formula & symmetry & system & functional & result & experiment \\
\hline
BaPbO2 & C2/c & - & r2SCAN meta-GGA & crystal density 7.80 g/cc; cohesive energy (E$_{coh}$) 4.67 eV per atom & - \\
Ba$_2$GaSbS$_5$ & Pnma & - & r2SCAN+rVV10 with independent particles and HSE06's gap & ion-clamped dielectric constant within the independent-particle approximation (IPA) 5.82; constringence 10.9; variation of the optical absorption onset with polarisation 0.04 eV; maximum theoretical power conversion efficiency (PCE) of a solar absorber layer 500 nm thick 3.0 %; absorption coefficient at 589 nm 0.00 per μm & - \\
TlMgGaS$_4$ & I-4 & - & HSE06 hybrid DFT & theoretical band-gap energy 2.64 eV & - \\
CsCl-type LiHg & Pm-3m & - & PBEsol with the coupling to phonons & γ 2.17 mJ/(mol K²) & - \\
SbBr3 & R-3c & - & r2SCAN+rVV10 & quadrupolar coupling at the ¹²¹Sb nucleus 0.43 mm/s & - \\
CaC2-type cerium dicarbide & - & - & DFT (PBE) & theoretical band-gap energy 0.00 eV & band gap 0 eV (CaC2 type, metallic, no gap) \\
ZrTi$_2$C & P6$_3$/mmc & (11-20) slab, 6.1 Å film & PW91 & work function 2.67 eV & - \\
LuMn$_2$Si$_2$ & I4/mmm & - & DFT (PBE) & enthalpy of formation -0.60 eV per atom & - \\